First-principles data

We ran DFT (r2SCAN) on monoclinic Ag2GeF6 [#14] and found that its band-gap shift per unit pressure is 151 meV/GPa, its calculated bandgap volume deformation potential α_V is -1.24 eV, its calculated rate of change of the minimum vertical gap with the natural logarithm of volume is -1.34 eV and its inverse volume compressibility is 8.3 GPa.
We ran DFT (r2SCAN) on LaMgAuP2 [P3m1] and found that its frequency of the strongest IR mode is 231 cm-1, its maximum IR mode intensity is 1091 km/mol, its total infrared absorption intensity is 3004 km/mol and its max. polar LO freq. is 356 cm-1.
When monoclinic La4Ir2Sn3Ge2 [#12] is calculated with DFT (r2SCAN), the shear modulus G is 28.8 GPa, the elastic modulus is 76.6 GPa, the lateral contraction ratio ν is 0.33, the density is 8.46 g/cm³, the inverse volume compressibility is 72.9 GPa and the universal anisotropic index is 1.7.
We ran DFT (r2SCAN) on tetragonal Ti2Cu [#139] (at 300 kelvin) and found that its median mean free path of heat carriers is 14 nm, its median v_g (heat carriers) is 3.0 km s⁻¹ and its median heat-carrier lifetime is 4.5 ps.
When hexagonal NbSi2(10-11) on top of TaN(10-11) (P-62m) is calculated with r2SCAN+rVV10, the ideal work of separation (W_sep) is 2.80 J/m², the minimum interfacial distance is 2.02 Å and the ΔΦ (film relative to the substrate) is 0.48 eV.
We ran DFT (r2SCAN) on monoclinic Pt4CuSn [#12] and found that its plasma energy ħω_p is 5.87 eV, its r.m.s. Fermi speed is 7.12 ×10⁵ m/s, its bulk resistivity × electron mean free path is 10.6 ×10⁻¹⁶ Ω m², its smallest intraband plasma frequency is 5.61 eV, its plasma frequency along the direction where it is highest is 6.05 eV and its ρ × λ (best axis) is 9.64 ×10⁻¹⁶ Ω m².
When triclinic La2Si2O7 [#1] is calculated with DFT (r2SCAN), the bulk modulus is 127 GPa.
We ran r2SCAN+rVV10 on triclinic C6H8Ag2N4O6S [#2] and found that its bulk modulus is 30 GPa.